DFT results

AlN, S-on-N substitution adjacent to a Li-on-Al substitution (S_N–Li_Al) | HSE06 hybrid DFT | net spin moment (charge +1) 2 μB | net spin moment (charge 0) 1 μB | net spin moment (charge -1) 0 μB
β-Ga2O3 (space group C2/m), Hf on Ga's site next to S on O's site | HSE06 hybrid DFT (remark: Hf_Ga–S_O(+5) may not be converged; the host may rearrange around Hf_Ga–S_O(+5)) | net spin moment (charge +5) 0 μB
3C-SiC (space group F-43m), silicon–carbon divacancy (V_Si–V_C) | HSE06 hybrid DFT | net spin moment (charge +1) 1 μB | net spin moment (charge 0) 2 μB | net spin moment (charge -1) 1 μB
GaN, vacancy on the Ga sublattice adjacent to a Sn-on-Ga substitution (V_Ga–Sn_Ga) | HSE06 hybrid DFT (remark: another spin is within 0.1 eV) | net spin moment (charge +1) 3 μB